Simulation summary

1. Ca3Rh2Sn7 (Cmmm): r²SCAN electrons per atom (filled shells, Rh 4d) 8.6, band centre from the Fermi level (filled shells, Rh 4d) -2.64 eV, electrons per atom (filled shells, Sn 5s) 1.5, band centre from the Fermi level (filled shells, Sn 5s) -7.40 eV, electrons per atom (filled shells, Sn 5p) 2.9, band centre from the Fermi level (filled shells, Sn 5p) -2.84 eV
2. MgScRh (P-62m): MACE-MPA-0 (machine-learned potential) formation energy -0.6 eV/atom
3. ThMn12-type ZrFe12: r²SCAN log moment slope with log volume 0.64, hydrostatic bulk modulus 161 GPa
4. HfNbRh6 (P4/mmm): r²SCAN (remark: metallic, and in good metals electrons carry most of the heat) electronic thermal conductivity by Wiedemann Franz at 300 K 78 W/(m K), bulk over shear modulus 1.76, longitudinal sound speed 6.00 km/s, transverse sound speed 3.41 km/s, mean sound speed 3.79 km/s, Debye temperature 461 K, minimum lattice thermal conductivity 1.2 W/(m K)